At the HSE06 level, triclinic Na2Co(CO3)2 (space group P-1) shows a theoretical electronic band gap of 4.72 eV.